Q: What does DFT-PBEsol give for rhombohedral ordered OsSi0.75Ge0.25 (R3) (keeping the V4Si3Ge lattice)?
A: The wavenumber of the lowest-lying optical phonon at the Brillouin zone centre (negative if imaginary) is 118.9 cm^-1.

Task: estimate the DFT-PBEsol result for rhombohedral ordered In0.4Al0.6As0.4Sb0.6 (R3m) ((0001)-plane biaxial strain: -1.5%).
Answer: wavenumber of the lowest-lying optical phonon at the Brillouin zone centre (negative if imaginary) 32.37 cm^-1

Q: What does DFT-PBEsol give for Sc3PTe2 (I4/mmm) (on the lattice of In3PTe2)?
A: The wavenumber of the lowest-lying optical phonon at the Brillouin zone centre (negative if imaginary) is 48.69 cm^-1.

Task: estimate the MACE-MPA-0 (machine-learned potential) result for monoclinic Pb2MgSnSe4 (P2/m).
Answer: wavenumber of the lowest-lying optical phonon at the Brillouin zone centre (negative if imaginary) 29.49 cm^-1